Simulation summary

Calculations on holes in Ba3Ag2Zn2P4 (P-3m1) with r²SCAN+SOC (remark: The undoped crystal's own electrons and holes change the coefficient by 10 μV/K or more up to 10²⁰ per cm³ at 300 K, up to 10²⁰ at 600 K and up to 10²⁰ at 900 K, and the second set's often at heavier doping and lower temperature too. Those values hang on the overlap, and on giving electrons and holes the same relaxation time. r2SCAN can close a real gap) yield an absolute Seebeck coefficient S(T = 900 K) at doping level N = 1e+20 cm⁻³ of 35 μV/K and an absolute Seebeck coefficient S(T = 900 K) at doping level N = 1e+21 cm⁻³ of 57 μV/K.

Calculations on electrons in HfSi2O6 (C2/c) with HSE06+SOC (remark: The electrons are so heavy that they may hop rather than move in bands, which the calculation assumes) yield an absolute Seebeck coefficient S(T = 900 K) at doping level N = 1e+18 cm⁻³ of -830 μV/K, an absolute Seebeck coefficient S(T = 900 K) at doping level N = 1e+19 cm⁻³ of -632 μV/K, an absolute Seebeck coefficient S(T = 900 K) at doping level N = 1e+20 cm⁻³ of -434 μV/K and an absolute Seebeck coefficient S(T = 900 K) at doping level N = 1e+21 cm⁻³ of -234 μV/K.

With r²SCAN, we obtain for Y5Ni2Au2 (Cmce) a density of states at the Fermi energy of 0.68 per eV per atom.

Calculations on Fe4Pt5 (I4/mmm) with r²SCAN+DMFT at 600 K with a fixed double counting, paramagnetic yield a computed paramagnetic-phase band gap from dynamical mean-field theory of 0.0 eV, a maximum DMFT instantaneous local moment √⟨m_z²⟩ of 2.82 μ_B and a DMFT long-time local moment along one axis in the paramagnetic state, maximum over sites of 2.57 μ_B.

Calculations on FrAgCuPo2 (I-4m2) with GGA-PBEsol yield a softest optical mode frequency at q = 0 (negative if unstable) of 25.02 cm-1.

With r²SCAN, we obtain for Cu3MnS4 (P-43m) a K/G of 1.86, a longitudinal acoustic velocity of 4.39 km s⁻¹, a transverse speed of sound of 2.45 km s⁻¹, a mean acoustic wave velocity of 2.73 km s⁻¹, a Debye temperature T_D of 301 K and a κ_L,min of 0.71 W/(m K).

With r²SCAN, we obtain for Ag2ZnGa3 (C2/m) a C46 of -9.3 GPa.

Calculations on MoMnFeAl (F-43m) with r²SCAN yield a G of 92.0 GPa, a Young's modulus of elasticity of 229 GPa, a Poisson's ratio ν of 0.25, a ρ of 7.23 g cm⁻³, a bulk modulus of 150 GPa and a universal elastic anisotropy (A_U) of 0.73.

Calculations on LaTiNi2 (Amm2) with MACE-MPA-0 (machine-learned potential) (remark: doubtful: it relaxed to a cell whose proportions differ from the given one's by over 8%) yield a softest optical mode frequency at q = 0 (negative if unstable) of 68.92 cm-1.

With r²SCAN, we obtain for YPtB4 (I4/mmm) a C11 of 429 GPa, a C12 of 107 GPa, a C13 of 82.2 GPa, a C33 of 465 GPa, a C44 of 95.3 GPa and a C66 of 122 GPa.

Calculations on SrMg9Ag3 (C2/m) with r²SCAN yield a mean atomic volume of 22.3 Å³ per atom.

With r²SCAN, we obtain for Fe3Co (P4/mmm) a reflectivity (450 nm) of 53 %, a reflectivity (550 nm) of 52 %, a reflectivity (633 nm) of 53 % and a reflectivity (650 nm) of 54 %.

With r²SCAN, we obtain for CeRu2CP (Cmcm) an electric field gradient V_zz at P of -0.08 ×10²¹ V/m² and an electric field gradient asymmetry η at the phosphorus nucleus of 0.23.

With MS2, we obtain for SiP2O7 (Pa-3) a computed electronic band gap of 6.46 eV.

With r²SCAN, we obtain for SrCuPaS4 (P21/m) an effective hole mass parallel to b of 0.29 m₀, a hole effective mass at 6° from the a axis of 1.5 m₀ and a hole mass 6° off the ab-plane normal of 14 m₀.

With r²SCAN, we obtain for BaTi2O5 (C2) a formation enthalpy of -3.39 eV/atom.

With r²SCAN, we obtain for YMnRuSi2 (I-4m2) a bulk modulus B of 144 GPa.

Calculations on LaAgMgTe3 (P21/m) with r²SCAN+rVV10 yield a formation enthalpy of -1.13 eV/atom.

With r²SCAN+rVV10, we obtain for InSb-IV(021) surface (Cmcm) an E_vac − E_F of 4.43 eV. Measurements on InSb (F-43m) find a work function of 4.77 eV (300 K, photoelectric emission).

With HSE, we obtain for Rb2NaRuF6 (Fm-3m) a computed direct band gap of 2.70 eV.

Calculations on C8H10CdK2N2 (C2/c) with r²SCAN+rVV10 yield an energy above hull (E_hull) of 421 meV atom⁻¹, an E_coh per atom of 4.11 eV/atom and a ρ of 1.74 g cm⁻³.

Calculations on amorphous Ta88Hf12 oxide with r²SCAN+rVV10 (remark: a learned potential made the glass) yield a mass density of 7.610 g cm⁻³, a Young's modulus of elasticity of 96.859 GPa, a mean coordination of the cations of 5.672, an average bond length of 1.972 Å and a formation energy per atom of -3.093 eV/atom.

Calculations on FrAlCr2O8 (P-3m1) with r²SCAN+U yield an electric field gradient V_zz at Cr of 0.26 ×10²¹ V/m², an electric field gradient asymmetry η at the chromium nucleus of 0.00, an absolute value of the nuclear quadrupole coupling constant of chromium of 0.954 MHz and a highest-frequency Cr NQR line of 0.477 MHz.

Calculations on Ba2CaTe3 (P-3m1) with r²SCAN yield a mean atomic volume of 40.0 Å³ per atom.